- MgLi$_2$In (Fm$\bar{3}$m, #225): DFT (LDA) cell volume (Z = 4) 276.6 Å³
- CoSc$_3$O$_6$ (R$\bar{3}$, #148): DFT-r2SCAN volume of the conventional unit cell (hexagonal axes) 658.2 Å³, number of formula units Z 6
- K$_4$Li$_3$AgSe$_4$ (I$\bar{4}$2m, #121): vdW-DF volume of the conventional unit cell 636.4 Å³, number of formula units Z 2
- ScAlCO (R$\bar{3}$m, #166): r2SCAN+rVV10 volume of the conventional unit cell (hexagonal axes, 24 atoms) 277.2 Å³
- Sr$_2$Ag$_4$Zn$_3$Sn (P$\bar{4}$m2, #115): DFT-r2SCAN conventional cell volume (10 atoms) 225.2 Å³, volume per atom 22.52 Å³
- Ca5Sn2As6 (P2/m): DFT-r2SCAN unit cell volume 337.5 Å³, number of formula units Z 1
- La2CoIr3B4C2 (C222): MACE-MPA-0 (machine-learned potential) unit-cell volume 306.9 Å³, number of formula units Z 2, volume per atom 12.79 Å³
- La$_3$Ga$_3$Ge (Imm2, #44): DFT-r2SCAN unit cell volume (Z = 2) 365.1 Å³